DFT results

We ran SevenNet-0 (machine-learned potential) on Sn2GeSiO8 (I-4) and found that its volume of the unit cell is 251.3 Å³ and its number of formula units Z is 2.

When AgTlTe (Pnma, #62) is calculated with DFT-PBEsol, the unit cell volume (12 atoms) is 321.9 Å³.

We ran DFT-r2SCAN on TbPd5Ge (P4/mmm, #123) and found that its volume of the unit cell (Z = 1) is 117.4 Å³.

When Zr7Au (P4/mmm, #123) is calculated with DFT-PBEsol, the unit-cell volume (8 atoms) is 168.1 Å³.

We ran r²SCAN+D4 on cubic TiS2 (Fd-3m) and found that its cell volume V (48 atoms) is 930.2 Å³.

We ran DFT-r2SCAN on HfCoGe (Pnma, #62) and found that its volume of the unit cell is 178.5 Å³, its number of atoms in the cell is 12 and its volume per atom is 14.88 Å³.

When Sc2O2ClBr (Pmm2, #25) is calculated with HSE06+D3, the volume of the unit cell is 119.3 Å³, the number of formula units Z is 1 and the volume per atom is 19.88 Å³.

When BaSrTi2O6 (P4/mmm, #123) is calculated with DFT-PBEsol, the unit cell volume (10 atoms) is 122.4 Å³ and the volume per atom is 12.24 Å³.